First-principles data

1. Mg₄ZnCd₃In₄ [P-43m]: r2SCAN meta-GGA density of states within about 0.4 eV of the Fermi level 0.348 states/eV per atom
2. IrCoCu₂Al₆ [P3m1], iridium-site manganese (Mn(Ir)), 1 out of 4: r2SCAN meta-GGA density of states within about 0.4 eV of the Fermi level 0.354 states/eV per atom
3. W₂MoAl₇Co [Cm]: vdW-DF-C09 density of states within about 0.4 eV of the Fermi level 0.575 states/eV per atom
4. LaScGa₂ [P4/mmm]: optPBE-vdW density of states within about 0.4 eV of the Fermi level 0.673 states/eV per atom